DFT results

- Ag2HgSnSe4 (Pmn21), Li on Hg's site, in the growth that favours it most: r2SCAN+rVV10 with HSE06 band edges (remark: further charges may be stable) formation energy with Fermi level in mid gap 0.30 eV